First-principles data

Ba2FeSbO6 (Fm-3m)
functional: r2SCAN+SOC
MAE density: -0.16 MJ/m³
magnetic anisotropy energy (MAE): -0.13 meV per magnetic atom

ZnMnTi2O6 (R3)
functional: r2SCAN+SOC
MAE density: 0.027 MJ/m³
magnetic anisotropy energy (MAE): 0.018 meV per magnetic atom

RbMgCrCl6 (P312)
functional: r2SCAN+SOC
MAE density: -0.0074 MJ/m³
magnetic anisotropy energy (MAE): -0.012 meV per magnetic atom
spin contribution to the magnetization: 0.14 T

HfCrIn5 (P4/mmm)
functional: r2SCAN+SOC
MAE density: -0.27 MJ/m³
magnetic anisotropy energy (MAE): -0.26 meV per magnetic atom

MoMn2GeN (P4/mbm)
functional: r2SCAN+SOC
MAE density: -0.88 MJ/m³
magnetic anisotropy energy (MAE): -0.17 meV per magnetic atom

CrTaO4 (P21/c)
functional: r2SCAN+SOC
MAE density: 0.068 MJ/m³
magnetic anisotropy energy (MAE): 0.028 meV per magnetic atom

CoMn2O6 (P-31m)
functional: r2SCAN+SOC
MAE density: 0.40 MJ/m³
magnetic anisotropy energy (MAE): 0.076 meV per magnetic atom
magnetocrystalline anisotropy field μ₀H_A: 1.1 T
magnetic hardness parameter: 0.80
upper bound on (BH)_max: 154 kJ/m³
spin contribution to the magnetization: 0.88 T

CsKRhF6 (P312)
functional: r2SCAN+SOC
MAE density: -4.42 MJ/m³
magnetic anisotropy energy (MAE): -5.5 meV per magnetic atom
spin contribution to the magnetization: 0.06 T

Fe4Co2GeSi (P-4m2)
functional: r2SCAN+SOC
MAE density: 0.050 MJ/m³
magnetic anisotropy energy (MAE): 0.0046 meV per magnetic atom
spin contribution to the magnetization: 1.45 T

HgCrBr3 (R-3)
functional: r2SCAN+SOC
MAE density: 0.049 MJ/m³
magnetic anisotropy energy (MAE): 0.047 meV per magnetic atom
spin contribution to the magnetization: 0.23 T

Ti2MnFe3 (R-3m)
functional: r2SCAN+SOC
MAE density: 0.48 MJ/m³
magnetic anisotropy energy (MAE): 0.061 meV per magnetic atom
magnetocrystalline anisotropy field μ₀H_A: 1.2 T
magnetic hardness parameter: 0.79
upper bound on (BH)_max: 192 kJ/m³
spin contribution to the magnetization: 0.98 T

CoNiPt4 (P4/mmm)
functional: r2SCAN+SOC
MAE density: -4.92 MJ/m³
magnetic anisotropy energy (MAE): -1.3 meV per magnetic atom
spin contribution to the magnetization: 0.62 T

LaCo2Ga (R-3m)
functional: r2SCAN+SOC
MAE density: -1.19 MJ/m³
magnetic anisotropy energy (MAE): -0.29 meV per magnetic atom

1T-VS2 (P-3m1)
functional: r2SCAN+SOC
MAE density: -0.31 MJ/m³
magnetic anisotropy energy (MAE): -0.10 meV per magnetic atom
spin contribution to the magnetization: 0.22 T

NbFe2Pt8 (C2/m)
functional: r2SCAN+SOC
MAE density: 3.86 MJ/m³
magnetic anisotropy energy (MAE): 2.0 meV per magnetic atom
magnetocrystalline anisotropy field μ₀H_A: 17 T
magnetic hardness parameter: 3.85
upper bound on (BH)_max: 65 kJ/m³
spin contribution to the magnetization: 0.57 T

Li3Cr3TiO8 (R-3m)
functional: r2SCAN+SOC
MAE density: 0.21 MJ/m³
magnetic anisotropy energy (MAE): 0.063 meV per magnetic atom